Calculated properties

When Ta5Te2 (I4/mmm) is calculated with rev-vdW-DF2, the conventional cell volume (Z = 2) is 295.7 Å³ and the volume per atom is 21.12 Å³.

We ran PET-OMat-S (machine-learned potential) on MgY2Se3 (#139) and found that its unit cell volume is 278.3 Å³ and its number of formula units Z is 2.

We ran PBE on Ta2S5 (#25) and found that its unit cell volume (14 atoms) is 320.1 Å³.

When CaGaBr3 (R-3c) is calculated with r2SCAN, the unit cell volume (hexagonal axes) is 991.8 Å³ and the number of atoms in the cell is 30.